Computed values

Calculations on BaMnF4 (space group Cmc21) with r2SCAN+U yield an antiferromagnetic ordering temperature of 23 K, a T_MFA of 59 K, a paramagnetic Curie–Weiss temperature of -60 K, a bandwidth of spin-wave excitations of 6.1 meV and a largest spin-wave velocity of 3.1 km/s. Experimentally, it has a Néel temperature of 26 K (single crystal, weak ferromagnetism from spin canting) and a Curie-Weiss temperature of -40 K.

With r2SCAN, we obtain for K5OsO6 (space group C2/m) an antiferromagnetic ordering temperature of 34 K, a T_MFA of 48 K, a paramagnetic Curie–Weiss temperature of 8.0 K, a bandwidth of spin-wave excitations of 39 meV, a largest spin-wave velocity of 12 km/s and a minimum magnon velocity v_min of 4.5 km/s.

With r2SCAN+U, we obtain for FeInGaO4 (space group Imma) an antiferromagnetic ordering temperature of 15 K, a T_MFA of 26 K, a paramagnetic Curie–Weiss temperature of -44 K, a bandwidth of spin-wave excitations of 4.5 meV and a largest spin-wave velocity of 2.1 km/s.

Calculations on ScRuSbO6 (space group P4_2nm) with r2SCAN yield an antiferromagnetic ordering temperature of 5.3 K, a T_MFA of 13 K, a paramagnetic Curie–Weiss temperature of -41 K, a bandwidth of spin-wave excitations of 5.1 meV, a largest spin-wave velocity of 1.9 km/s and a minimum magnon velocity v_min of 1.4 km/s.

Calculations on Ti4NbPt5 (space group P4/mmm) with r2SCAN yield an antiferromagnetic ordering temperature of 150 K, a T_MFA of 373 K, a paramagnetic Curie–Weiss temperature of 309 K and a bandwidth of spin-wave excitations of 689 meV.

Calculations on V5Al2 (space group C2/m) with r2SCAN (remark: The state that began with all its spins parallel has moments of quite other sizes and reversed spins on V3, and lies 24 meV per spin above this order in r2SCAN, which is far less than spins in those directions do in the model. So its spins don't follow the model, and none of these values can be relied on) yield an antiferromagnetic ordering temperature of 439 K, a T_MFA of 666 K, a paramagnetic Curie–Weiss temperature of -882 K, a bandwidth of spin-wave excitations of 418 meV, a largest spin-wave velocity of 120 km/s and a minimum magnon velocity v_min of 61 km/s.

Calculations on MgV2O4 (space group P-1) with r2SCAN yield an antiferromagnetic ordering temperature of 150 K, a T_MFA of 433 K, a paramagnetic Curie–Weiss temperature of -237 K, a bandwidth of spin-wave excitations of 148 meV and a largest spin-wave velocity of 42 km/s. As measured, MgV2O4 (Fd-3m) has a Néel temperature of 45 K. As measured, MgV2O4 (spinel, Fd-3m) has a Curie-Weiss temperature of -750 K.